First-principles data

- Rb2KMoF6 in Fm-3m: r²SCAN+U Rb 4p orbital occupancy per atom 6.0, occupied Rb 4p band center relative to the valence band maximum -10.45 eV, K 3p orbital occupancy per atom 6.0, occupied K 3p band center relative to the valence band maximum -11.96 eV, Mo 4d orbital occupancy per atom 3.9, occupied Mo 4d band center relative to the valence band maximum -2.46 eV
- FORu in P4₁2₁2, No. 92: r2SCAN meta-GGA Ru 4d orbital occupancy per atom 6.3, mean energy of the filled ruthenium 4d states measured from the Fermi level -2.29 eV, O 2p orbital occupancy per atom 4.8, mean energy of the filled oxygen 2p states measured from the Fermi level -5.58 eV, F 2p orbital occupancy per atom 5.6, mean energy of the filled fluorine 2p states measured from the Fermi level -7.16 eV
- C12H8O2S in P21: r²SCAN+rVV10 S 3p orbital occupancy per atom 3.7, occupied S 3p band center relative to the valence band maximum -2.93 eV
- NiO₉P₂VZn in Pnma, No. 62: r²SCAN+U P 3p orbital occupancy per atom 1.0, occupied P 3p band center relative to the valence band maximum -6.42 eV, O 2p orbital occupancy per atom 5.0, occupied O 2p band center relative to the valence band maximum -4.18 eV
- Mg2Ag3In in C2/c: r2SCAN meta-GGA Ag 4d orbital occupancy per atom 9.8, mean energy of the filled silver 4d states measured from the Fermi level -5.48 eV, In 5s orbital occupancy per atom 1.4, mean energy of the filled indium 5s states measured from the Fermi level -6.06 eV, In 5p orbital occupancy per atom 2.8, mean energy of the filled indium 5p states measured from the Fermi level -3.53 eV
- Sc2TiCo3 in Cmmm: r2SCAN meta-GGA Sc 3d orbital occupancy per atom 2.0, mean energy of the filled scandium 3d states measured from the Fermi level -1.93 eV, Ti 3d orbital occupancy per atom 2.9, mean energy of the filled titanium 3d states measured from the Fermi level -2.02 eV, Co 3d orbital occupancy per atom 7.9, mean energy of the filled cobalt 3d states measured from the Fermi level -1.98 eV
- CFeNi₂Sc in P4/mmm, No. 123: r2SCAN meta-GGA C 2p orbital occupancy per atom 3.6, mean energy of the filled carbon 2p states measured from the Fermi level -5.35 eV
- Ca₃O₅Si in Cm, No. 8: r2SCAN meta-GGA Si 3p orbital occupancy per atom 0.9, occupied Si 3p band center relative to the valence band maximum -3.98 eV, O 2p orbital occupancy per atom 5.3, occupied O 2p band center relative to the valence band maximum -2.08 eV